Calculated properties

| Crystal | Functional | Remark | Reciprocal of the relaxed-ion interface capacitance per unit area [m²/F] | Added EOT (electronic + ionic response) [angstrom] |
|---|---|---|---|---|
| tetragonal MgF2 (100) deposited on hexagonal Ti (10-10) | r2SCAN+rVV10 | an idealized interface; this method failed its lab check | -3.4 | -1.2 |